{"compound": "Li15Au4", "space_group": "I-43d", "method": "r²SCAN", "energy above the hull (EAH) [meV/atom]": 0.0, "cohesive energy (E_coh) [eV/atom]": 2.31, "density of states at the Fermi level [per eV per atom]": 0.27, "unrenormalized Sommerfeld coefficient γ0 [mJ/(mol K²)]": 12.3, "D_calc [g/cc]": 4.76, "ΔHf (incl. SOC) [eV/atom]": -0.347}
{"compound": "Ti3Ni3PdAs4", "space_group": "Pm", "method": "r²SCAN", "energy above the hull (EAH) [meV/atom]": 12, "cohesive energy (E_coh) [eV/atom]": 4.71, "density of states at the Fermi level [per eV per atom]": 0.21, "unrenormalized Sommerfeld coefficient γ0 [mJ/(mol K²)]": 5.5, "D_calc [g/cc]": 7.31}
{"compound": "TiNbCrIr", "space_group": "F-43m", "method": "r²SCAN", "energy above the hull (EAH) [meV/atom]": 104, "cohesive energy (E_coh) [eV/atom]": 5.86, "density of states at the Fermi level [per eV per atom]": 0.27, "unrenormalized Sommerfeld coefficient γ0 [mJ/(mol K²)]": 2.52, "D_calc [g/cc]": 10.77, "ΔHf (incl. SOC) [eV/atom]": -0.431}
{"compound": "Nb3Mo5", "space_group": "Im-3m", "method": "r²SCAN", "energy above the hull (EAH) [meV/atom]": 10, "cohesive energy (E_coh) [eV/atom]": 6.04, "density of states at the Fermi level [per eV per atom]": 0.48, "unrenormalized Sommerfeld coefficient γ0 [mJ/(mol K²)]": 9.12, "D_calc [g/cc]": 9.61}
{"compound": "Sc3Rh2Cu", "space_group": "P4/mmm", "method": "r²SCAN", "energy above the hull (EAH) [meV/atom]": 7, "cohesive energy (E_coh) [eV/atom]": 5.27, "density of states at the Fermi level [per eV per atom]": 0.46, "unrenormalized Sommerfeld coefficient γ0 [mJ/(mol K²)]": 6.48, "D_calc [g/cc]": 6.70}
{"compound": "La2NiIr3As4", "space_group": "P-4m2", "method": "r²SCAN", "energy above the hull (EAH) [meV/atom]": 26, "cohesive energy (E_coh) [eV/atom]": 5.42, "density of states at the Fermi level [per eV per atom]": 0.49, "unrenormalized Sommerfeld coefficient γ0 [mJ/(mol K²)]": 11.5, "D_calc [g/cc]": 10.84, "ΔHf (incl. SOC) [eV/atom]": -0.873}
{"compound": "Nb4SbS8", "space_group": "P63/mmc", "method": "r²SCAN", "energy above the hull (EAH) [meV/atom]": 0.0, "cohesive energy (E_coh) [eV/atom]": 5.14, "density of states at the Fermi level [per eV per atom]": 0.30, "unrenormalized Sommerfeld coefficient γ0 [mJ/(mol K²)]": 9.1, "D_calc [g/cc]": 4.61, "ΔHf (incl. SOC) [eV/atom]": -1.142}
{"compound": "USbSe", "space_group": "P4/nmm", "method": "r2SCAN+rVV10", "energy above the hull (EAH) [meV/atom]": 0.0, "cohesive energy (E_coh) [eV/atom]": 5.02, "density of states at the Fermi level [per eV per atom]": 0.57, "unrenormalized Sommerfeld coefficient γ0 [mJ/(mol K²)]": 4.05, "D_calc [g/cc]": 9.37, "ΔHf (incl. SOC) [eV/atom]": -1.162}